Simulation summary

## 1T-titanium ditelluride (TiTe2), +1% uniaxial strain along [1-100]
PBEsol+DMFT results
Sommerfeld coefficient: 3.741 mJ/(mol K²)

## Na2Ca3Br8 in C2/m
r2SCAN+rVV10 results
constant-volume heat capacity (Cv, 50 K): 153 J/(mol K)
constant-volume heat capacity (Cv, 100 K): 248 J/(mol K)
constant-volume heat capacity (Cv, 200 K): 300 J/(mol K)
constant-volume heat capacity (Cv, 298 K): 313 J/(mol K)
constant-volume heat capacity (Cv, 600 K): 321 J/(mol K)
constant-volume heat capacity (Cv, 1000 K): 324 J/(mol K)

## monoclinic IrMgAc$_{2}$O$_{6}$ in P2$_{1}$/c
DFT-r2SCAN results
energy above the convex hull: 0.0 meV/atom
cohesive energy: 6.07 eV per atom
DOS at the Fermi level: 0.12 per eV per atom
band-structure Sommerfeld coefficient γ$_{band}$: 2.9 mJ/(mol K²)
mass per unit volume: 9.87 g/cm3
DFT+SOC formation energy: -2.783 eV per atom

## Bi-alloyed Au$_{7}$In$_{3}$ (Bi site fraction 7/18 on the In sublattice)
DFT-r2SCAN results
remark: it fails the test of stability
relative volume of formation: -5.15 %
formation enthalpy: -0.0756 eV/atom
decomposition energy (compound minus competing phases): 0.0292 eV/atom